r2SCAN predicts that Li2ScPaSe4 (space group P2/m) has a ΔE_hull of 36 meV/atom, an E_coh per atom of 4.60 eV per atom, a density of states at the Fermi energy of 0.37 per eV per atom, a bare linear specific-heat coefficient γ_b of 6.88 mJ/(mol K²), a ρ_calc of 5.68 g/cc and an energy of formation including the spin-orbit interaction of -1.645 eV per atom.

r2SCAN+rVV10 gives La5PTe5 (space group C2/m) a ΔE_hull of 49 meV/atom, an E_coh per atom of 5.22 eV per atom, a density of states at the Fermi energy of 0.40 per eV per atom, a bare linear specific-heat coefficient γ_b of 10.4 mJ/(mol K²), a ρ_calc of 5.85 g/cc and an energy of formation including the spin-orbit interaction of -1.835 eV per atom.